Simulation summary

LDA gives rhombohedral Zr6CAs (space group R-3) a unit-cell volume (hexagonal axes) of 455.4 Å³, a number of atoms in the cell of 24 and a volume per atom of 18.97 Å³.

PBE+D3(BJ) gives NaCl-type lithium hydride a unit cell volume (8 atoms) of 58.32 Å³.

r2SCAN gives monoclinic Sn6SiO8 (space group P21) a conventional cell volume (Z = 2) of 569.4 Å³.

r2SCAN predicts that C15 TiCr2 has a conventional cell volume (24 atoms) of 317.6 Å³.

PET-OMat-S+D3(BJ) (machine-learned potential) gives rhombohedral Ga2Al5Sb7 (space group R3m) a conventional cell volume (hexagonal axes, Z = 3) of 1219 Å³.

r2SCAN+D3(BJ) gives orthorhombic BaYAgSe3 (space group Cmcm) a conventional cell volume of 639.3 Å³ and a number of atoms in the cell of 24.

SevenNet-l3i5 (machine-learned potential) gives trigonal PtCu2 (space group P-3m1) a unit cell volume (Z = 1) of 40.27 Å³ and a volume per atom of 13.42 Å³.

PBEsol predicts that tetragonal Cu3In2Sb (space group P4/mmm) has a cell volume of 103.8 Å³ and a number of formula units Z of 1.